Computed values

| formula | space group | functional | density ρ [g/cm³] |
|---|---|---|---|
| Sr2SnB6S12 | Cc | DFT (LDA) | 2.95 |